Calculated properties

| crystal | symmetry | method | remark | result |
|---|---|---|---|---|
| Ta3GaN | Cmcm | DFT (r2SCAN) | - | unit cell volume (Z = 4) 285.0 Å³; volume per atom 14.25 Å³ |
| SnGe2N4 | Fd-3m | DFT-PBEsol | - | unit cell volume 618.1 Å³; number of atoms in the cell 56; volume per atom 11.04 Å³ |
| MoPt3 | P4/mmm | EAM (force field) | - | unit cell volume 61.05 Å³; number of formula units Z 1 |
| Ba2FeTeO6 | Fm-3m | PET-OMat-S (machine-learned potential) | - | unit cell volume (40 atoms) 569.7 Å³ |
| He | P6_3/mmc | rVV10 | doubtful: two programs disagree under rVV10 | unit cell volume 24.15 Å³; number of atoms in the cell 2 |
| Pt5InP | P4/mmm | MACE-MPA-0 (machine-learned potential) | - | unit cell volume (Z = 1) 112.5 Å³ |
| Ge4Si3C | Cm | DFT-PBEsol | - | unit cell volume (Z = 2) 304.9 Å³ |
| vacancy-ordered double perovskite Cs2TeI6 | - | DFT-PBE | - | unit cell volume (Z = 4) 1765 Å³ |
| In2Ga2AlP5 | Cm | PBE+D3 | - | unit cell volume 452.9 Å³; number of formula units Z 2; volume per atom 22.65 Å³ |
| Ag2In2Mo9S11 | C2/c | hybrid DFT (HSE06) | - | unit cell volume 1896 Å³; number of formula units Z 4 |
| Hf3ScTi4As4 | I4mm | DFT-PBEsol | - | unit cell volume (24 atoms) 405.1 Å³; volume per atom 16.88 Å³ |
| MgBe2Cl6 | C222 | r²SCAN+rVV10 | - | unit cell volume 395.6 Å³; number of atoms in the cell 18 |
| Ti4V2Ga2Ge4C3 | C2 | DFT (r2SCAN) | - | unit cell volume 829.8 Å³; number of formula units Z 4; volume per atom 13.83 Å³ |
| Co2AlGe2 | P4/nmm | r²SCAN+rVV10 | - | unit cell volume (Z = 2) 134.3 Å³; volume per atom 13.43 Å³ |
| SrNiRuGe2 | F222 | DFT-PBEsol | - | unit cell volume 359.5 Å³; number of formula units Z 4 |
| Mg2SnO4 | Pbam | DFT (r2SCAN) | - | unit cell volume 155.3 Å³; number of formula units Z 2 |
| Li2CuAs | P6_3/mmc | optB88-vdW | - | unit cell volume (8 atoms) 122.5 Å³ |
| claudetite II (As2O3) | - | r²SCAN+D4 | - | unit cell volume (Z = 4) 335.6 Å³ |
| CoCuSn3 | P6_3mc | DFT-PBEsol | - | unit cell volume 189.8 Å³; number of formula units Z 2 |
| RuCu2Al3 | P-3m1 | DFT-PBEsol | - | unit cell volume (Z = 1) 77.85 Å³; volume per atom 12.98 Å³ |
| Ca5Zn4Ga | P4/mmm | DFT (r2SCAN) | - | unit cell volume 244.0 Å³; number of atoms in the cell 10 |
| W2Mo2Se7Te | Pm | PBE+D3(BJ) | - | unit cell volume 244.4 Å³; number of formula units Z 1 |
| B4 ZnO | - | PBE+D3(BJ) | - | unit cell volume 48.30 Å³; number of formula units Z 2; volume per atom 12.08 Å³ |
| Cu2ScAlS4 | I-42m | DFT-PBEsol | - | unit cell volume (Z = 2) 305.5 Å³; volume per atom 19.09 Å³ |
| LuAuSi | P-6m2 | DFT (r2SCAN) | - | unit cell volume (3 atoms) 58.20 Å³; volume per atom 19.40 Å³ |
| Ga | Cmcm | DFT-PBEsol | - | unit cell volume (4 atoms) 71.84 Å³ |
| RbNaAg2Se2 | P-3m1 | r²SCAN+rVV10 | - | unit cell volume 148.8 Å³; number of formula units Z 1; volume per atom 24.80 Å³ |
| Na3Ba2V2Se8 | P2 | DFT (r2SCAN) | - | unit cell volume (Z = 1) 451.1 Å³ |
| SiSn | P-4m2 | MS2 | - | unit cell volume 213.4 Å³; number of formula units Z 4; volume per atom 26.68 Å³ |
| NaLiI6O16 | P-4 | DFT (r2SCAN) | - | unit cell volume (24 atoms) 372.8 Å³ |
| ScAuCdAl | F-43m | DFT (LDA) | - | unit cell volume 282.2 Å³; number of formula units Z 4 |
| NaZnAs | P4/nmm | DFT-PBEsol | - | unit cell volume (6 atoms) 119.7 Å³; volume per atom 19.96 Å³ |